DFT results

Calculations on Pt with K in solid solution (800 K) with DFT-r2SCAN yield a lattice volume expansion per solute atom of 7.232 Å3.